First-principles data

- ScVGe (P4/nmm): PBEsol unit cell volume (Z = 2) 99.36 Å³
- tantalum carbide (P63mc, no. 186): r²SCAN volume of the conventional unit cell 111.6 Å³, number of atoms in the cell 8
- TaSb (P63/mmc): PET-OMat-S (machine-learned potential) unit cell volume 92.83 Å³, number of formula units Z 2
- NaPbRhH6 (F-43m, no. 216): MACE-MPA-0 (machine-learned potential) unit-cell volume (Z = 4) 414.6 Å³